DFT-PBEsol predicts that the (11-20) surface of Fe2PtNi (R-3m) (6.5 Å film) has an average nearest-neighbor distance of 2.437 angstrom, a z_max − z_min of the slab's atomic positions of 5.368 angstrom and a shortest nearest-neighbor distance of 2.309 angstrom.
HSE06+D3 predicts that a 2D sheet of ZrS₂Br₂ (C2/m) (2 layers) has an average nearest-neighbor distance of 2.417 angstrom, a thickness between the outermost atoms of 10.68 angstrom and an average interlayer spacing of 6.735 angstrom.
DFT (r2SCAN) predicts that NiMgGe (P4/nmm) (on the lattice of NiAlGe) has an average nearest-neighbor distance of 2.409 angstrom and an avg. NN distance at the Mg site (10 neighbors) of 2.720 angstrom.
hybrid DFT (HSE06) gives a (110)-oriented surface of Na₃BrI₂ (I4/mmm) (15.7 Å film) an average nearest-neighbor distance of 3.043 angstrom, a z_max − z_min of the slab's atomic positions of 13.03 angstrom and a shortest nearest-neighbor distance of 2.929 angstrom.
DFT (r2SCAN) predicts that a (110)-oriented surface of Ga₂PBi (I4̄2d) (6.2 Å film) has an average nearest-neighbor distance of 2.438 angstrom, a z_max − z_min of the slab's atomic positions of 5.044 angstrom and a shortest nearest-neighbor distance of 2.317 angstrom.
hybrid DFT (HSE06) gives a (001)-oriented surface of HfTiS₄ (P2₁) (12.2 Å film) an average nearest-neighbor distance of 2.413 angstrom, a z_max − z_min of the slab's atomic positions of 11.50 angstrom and a shortest nearest-neighbor distance of 2.322 angstrom.
DFT-PBEsol predicts that a (100)-oriented surface of BaVNiAs₂ (I4̄m2) (5.9 Å film) has an average nearest-neighbor distance of 2.536 angstrom, a z_max − z_min of the slab's atomic positions of 4.247 angstrom and a shortest nearest-neighbor distance of 2.293 angstrom.
DFT (r2SCAN) predicts that the (100) surface of TiTa (Cmmm) (9.3 Å film) has an average nearest-neighbor distance of 2.707 angstrom, a z_max − z_min of the slab's atomic positions of 6.944 angstrom and a shortest nearest-neighbor distance of 2.683 angstrom.
DFT (r2SCAN) predicts that Ga₃AlP₂Sb₂ (R3m) (+2.4% uniaxial strain along [11-20], other dimensions held) has an average nearest-neighbor distance of 2.469 angstrom, a shortest Ga nearest-neighbour distance of 2.375 angstrom and a longest Ga–neighbour distance in the first coordination sphere of 2.666 angstrom.
DFT-PBEsol gives Ba₂AgAuO₄ (C2/m) (on the lattice of Sr2AgAuO4) an average nearest-neighbor distance of 2.131 angstrom and an avg. NN distance at the Ba site (6 neighbors) of 2.561 angstrom.
DFT (r2SCAN) gives orthorhombic BaSi₂ (Pnma) (+3.6% biaxial strain in the (100) plane, other dimensions held) an average nearest-neighbor distance of 2.753 angstrom, a shortest Si nearest-neighbour distance of 2.402 angstrom and a longest Si–neighbour distance in the first coordination sphere of 2.418 angstrom.
r2SCAN+D3(BJ) gives a sheet of Zn2In2S5 (R3m) (2 layers) an average nearest-neighbor distance of 2.382 angstrom, a thickness between the outermost atoms of 27.87 angstrom and an average interlayer spacing of 15.29 angstrom.